Simulation summary

According to r2SCAN, from the Fermi surface, AsC2Na3 (R-3m) has an average plasma frequency of 1.62 eV.
At the r2SCAN, from the Fermi surface level, Ge2Rh5Si (Pbam) shows an average plasma frequency of 2.63 eV.
At the r2SCAN, from the Fermi surface level, CoHf2In (P4/mmm) shows an average plasma frequency of 3.91 eV.
According to r2SCAN, from the Fermi surface, CsCl-type RhY has an average plasma frequency of 4.60 eV.
According to r2SCAN, from the Fermi surface, InPd2Sn (Fm-3m) has an average plasma frequency of 6.52 eV.
At the r2SCAN, from the Fermi surface level, C14 HfOs2 shows an average plasma frequency of 2.95 eV.
At the r2SCAN, from the Fermi surface level, Au4GaPt2 (Cmmm) shows an average plasma frequency of 3.87 eV.
At the r2SCAN, from the Fermi surface level, In3Li2Sn3 (R-3m) shows an average plasma frequency of 2.33 eV.